DFT results

formula & symmetry & case & theory & result \\
\hline
Cu2 Ge4 Y3 & C2/m & - & r²SCAN & electron-phonon resistivity at 300 K 46.5 μΩ cm \\
Ba3 Bi4 Rh2 & C2/m & - & r2SCAN+rVV10 & principal component of the electric field gradient at the rhodium site 3.17 ×10²¹ V/m²; electric field gradient asymmetry η at the rhodium nucleus 0.22 \\
S6 Sc1 Ta2 & P$\bar{3}$1m & - & r2SCAN+rVV10 & current spin polarization P (majority minus minority) 0.00 %; rms Fermi velocity 3.29 10⁵ m/s; minimum plasma frequency over all directions 1.05 eV; ρλ product 28.3 10⁻¹⁶ Ω m²; best-axis ρλ product 20.5 10⁻¹⁶ Ω m²; ρ$_{0λ}$ along the worst transport axis 123.5 10⁻¹⁶ Ω m² \\
P63/mmc BaNiO3(10-10) on Ibam SiS2(100) & - & - & r2SCAN+rVV10 with HSE06 band edges & valence band offset (BaNiO$_3$ relative to SiS$_2$) 1.54 eV; conduction band offset (BaNiO$_3$ relative to SiS$_2$) 0.86 eV \\
CaMg5Se6 & C2/m & -1% biaxial strain in the (100) plane & HSE06 & calculated energy band gap 3.03 eV \\
Ca2 Ge1 Rh1 Sn1 & C2/m & - & r²SCAN & Bader volume averaged over Ca sites 14.8 Å³; Bader volume averaged over Rh sites 26.7 Å³; Bader volume averaged over Sn sites 27.2 Å³; Bader volume averaged over Ge sites 33.6 Å³ \\
Ni3Pt4Cu & Pmma & - & r²SCAN & J$_s$ 0.45 T; P(E$_F$) -54 % \\
In4AlBi4Sb & P1 & - & r²SCAN & mass density 6.570 g/cm3; mean nearest-neighbour (NN) spacing 2.807 angstrom; unit-cell edge length a 6.637 angstrom; unit cell dimension b 8.118 angstrom; unit cell dimension c 8.126 angstrom; average distance from Sb to its 4 nearest neighbors 2.813 angstrom \\
In2 Ir12 Si7 & P$\bar{6}$ & - & r²SCAN & intraband plasma frequency 1.50 eV; square root of the mean-square Fermi velocity 1.90 ×10⁵ m/s; figure of merit ρ$_{0λ}$ 46.5 ×10⁻¹⁶ Ω m²; minimum plasma energy ħω_p 1.41 eV; max. plasma freq. 1.54 eV; product of bulk resistivity and mean free path (ρ$_{0λ}$) along the optimal axis 45.2 ×10⁻¹⁶ Ω m² \\
K2BaCaSb2 & Pmc21 & - & HSE06 & calculated direct band gap 1.78 eV; calculated E$_{gap}$ with SO coupling 1.62 eV; calculated min. direct gap (incl. SOC) 1.65 eV \\
Cu1 Mn1 Rb1 Se2 & I$\bar{4}$m2 & - & r²SCAN & Néel temperature 187 K; molecular-field ordering temperature 446 K; paramagnetic Curie temperature θ$_p$ -429 K; spin-wave bandwidth 50 meV; maximum magnon velocity 21 km s⁻¹; minimum magnon velocity v$_{min}$ 0.25 km s⁻¹ \\
As1 Na1 & P2$_1$2$_1$2$_1$ & - & r²SCAN & hull distance 0.0 meV per atom; cohesive energy of the solid 2.49 eV per atom; mass density 3.37 g/cm3 \\
MgMn4O8 & P-1 & - & HSE06 & largest unsigned sphere-projected magnetic moment among manganese sites 3.30 Bohr magnetons \\
Al2 Fe1 Ir2 Mg1 Ti2 & P$\bar{4}$m2 & - & r²SCAN & magnitude of C$_Q$(Ti) 9.63 MHz; frequency of the uppermost Ti NQR line 1.93 MHz; principal component of the electric field gradient at the iron site -0.17 ×10²¹ V/m²; electric field gradient asymmetry η at the iron nucleus 0.00; principal component of the electric field gradient at the aluminum site -0.22 ×10²¹ V/m²; electric field gradient asymmetry η at the aluminum nucleus 0.70 \\
MgTe(10$\bar{1}$0)/MgB$_4$(100) stack & - & - & r2SCAN+rVV10 & work of interfacial separation 0.803 J m-2; shortest nearest-neighbor distance across the interface 2.67 angstrom; interface dipole potential 1.50 eV \\
Ge1 Sc4 Te4 & C2/m & - & HSE06 with spin–orbit coupling & undoped conductivity-to-relaxation-time ratio in the third most conductive principal direction at 300 K 24 ×10¹⁸ per Ω m s; undoped conductivity-to-relaxation-time ratio in the third most conductive principal direction at 600 K 26 ×10¹⁸ per Ω m s; undoped conductivity-to-relaxation-time ratio in the third most conductive principal direction at 900 K 29 ×10¹⁸ per Ω m s \\
cristobalite-type BPO4 & I-4 & temperature: 300, mass of: P, mass: 74.9 & Boltzmann equation in the hybrid HSE06, with P's mass set to 74.9 & proportion of lattice thermal conductivity due to interband phonon tunnelling at 300 K (Boltzmann transport, HSE06, modified mass for one element) 0.27 %; 4ph share of the total scattering rate of heat-carrying phonons at 300 K (HSE06 phonon BTE, mass substitution on one element) 12.6 %; phonon mean free path at 50% cumulative lattice thermal conductivity at 300 K (BTE, HSE06, one element's mass changed) 53.5 nm; κ$_{lat}$(300 K) along the a axis from the BTE with HSE06 force constants and mass substitution on one element 53.21 W/m·K; lattice thermal conductivity along the b axis at 300 K from the Boltzmann transport equation in HSE06 with the atomic mass of one element changed 53.21 W/m·K; κ$_{lat}$,c (300 K, BTE, HSE06, mass substitution on one element) 39.03 W/m·K \\
Ag1 Bi1 Cl6 Na1 & C2/c & - & r2SCAN+rVV10 & calculated direct band gap 0.56 eV; calculated E$_{gap}$ with SO coupling 0.51 eV \\
CdInGaSiO6 & R3 & - & WC & volume per atom 10.8 Å3/atom \\
low cristobalite (SiO$_2$) & - & absolute temperature 300 K & r²SCAN & ρc_v 1.71 MJ/(m³ K) \\
stibnite-type BiSbSe$_3$ & - & H at an interstitial site & r2SCAN+rVV10 with HSE06 band edges & transition level ε(+1/-1) measured from the VBM 1.07 eV; transition level ε(+1/-1) measured down from the CBM 0.26 eV \\
Ge1 O1 Ti3 & Cmcm & - & r²SCAN & electron-phonon resistivity at 300 K 48.0 μΩ cm \\
KBaY(BO3)2 & R3m & - & r²SCAN & effective mass of conduction electrons within the a–b plane 0.64 m_e; electron effective mass along the c axis 0.48 m_e \\
Ir(110)/TmNiSb(110) stack & - & - & r2SCAN+rVV10 & shortest nearest-neighbor distance across the interface 2.45 angstrom; interface dipole potential 1.36 eV \\